DFT results

At the HSE06+D3 level, AlIn3Br12 (C2) (+2.4% equibiaxial strain in (100)) shows a longest In bond length in the first coordination shell of 2.714 Å and a relative change in the (100) interplanar spacing of -0.874 %.